When tetragonal La2AlO3N (space group I4mm) is calculated with G₀W₀@r2SCAN (with r2SCAN's spin-orbit coupling added), the theoretical excess of the least direct gap over the band gap by G0W0 with spin-orbit coupling is 0.00 eV.